compound  symmetry  theory  result
Au2Ba8P2TeSeS2  Pm, monoclinic  PET-OMAD-S (machine-learned potential)  unit cell volume 562.9 Å³; number of formula units Z 1
hexagonal rubidium antimonide  -  DFT-r2SCAN  cell volume (8 atoms) 395.6 Å³
hexagonal rhenium diboride  -  revTPSS  conventional cell volume (Z = 2) 53.76 Å³
Li2PbTa2O7  I4/mmm  DFT-r2SCAN  cell volume (24 atoms) 285.1 Å³; volume per atom 11.88 Å³